Simulation summary

- indium aluminum gallium phosphide (In₃AlGaP₅) (C222₁, #20): r2SCAN meta-GGA unit cell volume 938.5 Å³, number of atoms in the cell 40
- Sc6GaSi (P-6m2): PET-OMAD-S (machine-learned potential) unit cell volume 157.2 Å³, number of atoms in the cell 8
- La3Nd2Sn4 (P21/c): r2SCAN+rVV10 unit cell volume 1158 Å³, number of atoms in the cell 36, volume per atom 32.17 Å³
- barium strontium telluride (BaSrTe₂) (R3̄m, #166): r2SCAN meta-GGA unit cell volume (hexagonal axes, 12 atoms) 489.5 Å³, volume per atom 40.79 Å³
- Hf₂Ni₃Cu₄ intermetallic (C2/m, #12): DFT (PBEsol) unit cell volume 231.1 Å³, number of atoms in the cell 18
- MgLu₂Ta intermetallic (Fm3̄m, #225): vdW-DF-cx unit cell volume 356.7 Å³, number of atoms in the cell 16
- SiGe₃ (Imm2, #44): PET-OMat-S (machine-learned potential) unit cell volume 365.9 Å³, number of atoms in the cell 16, volume per atom 22.87 Å³
- InSbTe₃ (Cc, #9): SevenNet-l3i5 (machine-learned potential) unit cell volume (20 atoms) 771.0 Å³